Computed values

Crystal, Symmetry, Functional, Calculated band gap [eV]
BaPu4S8, No. 12, r²SCAN+rVV10, 0.0